Calculated properties

Sn2ZnO3 (C2/m, #12) by LAK -> unit cell volume 410.4 Å³, number of formula units Z 4, volume per atom 17.10 Å³
elpasolite Cs2NaScF6 by PET-OMat-S (machine-learned potential) -> cell volume V (Z = 4) 724.5 Å³
YScTa2O8 (P2, #3) by SevenNet-l3i5 (machine-learned potential) -> cell volume V (Z = 1) 151.0 Å³
Sc4SnB2Se (P-6m2, #187) by DFT-LDA -> unit cell volume 140.6 Å³, number of formula units Z 1